1. SrCaTiO<sub>4</sub> (space group No. 129): r²SCAN net magnetic moment μ 0.00 Bohr magnetons per atom
2. ZnGa<sub>4</sub>Al (space group No. 15): r²SCAN hyperbolic window width 0.00 eV, mean imaginary part of the interband dielectric function from 800 to 2500 nm 113
3. SrZrSb<sub>2</sub> (space group No. 160): r2SCAN+rVV10 mean Bader basin volume V<sub>Bader</sub> of Sr 21.1 Å3, mean Bader basin volume V<sub>Bader</sub> of Zr 16.6 Å3, mean Bader basin volume V<sub>Bader</sub> of Sb 41.8 Å3
4. Cs<sub>2</sub>LiInF<sub>6</sub> (space group No. 225): r²SCAN conduction-band effective mass 0.70 m_e
5. Fr2MgTe2 (space group Ibam): DD-PBE0 calculated direct gap E<sub>g</sub>,dir 3.465 eV
6. piemontite (Ca<sub>2</sub>MnAl<sub>2</sub>Si<sub>3</sub>O<sub>12</sub>(OH)): r2SCAN+U bulk modulus B<sub>0</sub> 128 GPa
7. Ba<sub>3</sub>ZnTiWO<sub>9</sub> (space group No. 156): r2SCANh clamped-ion dielectric permittivity ε(∞) 4.50, lowest zone-center optical phonon frequency 97 cm⁻¹, highest zone-centre phonon wavenumber with the longitudinal-optical (LO) correction 820 cm⁻¹
8. La<sub>2</sub>CdZnP<sub>2</sub>O<sub>2</sub> (space group No. 115): GGA-PBEsol V/N 18.3 Å3/atom
9. ordered TiSe<sub>0.5</sub>S<sub>0.5</sub> (space group No. 187), m/n superlattice, m = 1, n = 1: HSE V/N 15.5 Å3/atom
10. Sc<sub>4</sub>Sb<sub>3</sub>Te (space group No. 65): r2SCAN+rVV10 V/N 25.1 Å3/atom
11. Ba3Si2B6O16 (space group P-1), Tm on Ba's site, site 1a at 0 0 0: HSE (remark: further charges may be stable; 4f levels left out) charge-state transition level (1+/1-) referenced to the VBM 6.01 eV, charge-state transition level (1+/1-) under the CBM 1.36 eV, charge-state transition level (1-/3-) referenced to the VBM 6.60 eV, charge-state transition level (1-/3-) under the CBM 0.77 eV
12. ordered Ge<sub>0.2</sub>Si<sub>0.8</sub>(0 0 1) (space group No. 141), 20.5 Å film with H-terminated surfaces: HSE z<sub>max</sub> − z<sub>min</sub> of the non-H nuclei in the slab 19.14 Å, closest contact distance among atoms other than hydrogen 2.345 Å